{"formula": "Ga4GeSb2Te", "sg": "#121", "xc": "r²SCAN+rVV10", "V/N [Å³ per atom]": 27.3}
{"formula": "ordered GaTe0.5S0.5", "sg": "#160", "xc": "HSE06", "lowest zone-center optical phonon frequency (negative if imaginary) [1/cm]": 71.38}
{"formula": "Fe2Hf3Si4", "sg": "C2/m", "case": "(010) surface, 3.9 Å film", "xc": "PBEsol", "total magnetic moment per atom [Bohr magnetons per atom]": 0.34}
{"formula": "AmMnOTe2", "sg": "#12", "xc": "r2SCAN", "magnitude of the Am spin magnetic moment with spin-orbit coupling [μB]": 5.49, "magnitude of the Te spin magnetic moment with spin-orbit coupling [μB]": 0.13, "total spin moment (SOC included) [μB per formula unit]": 9.98}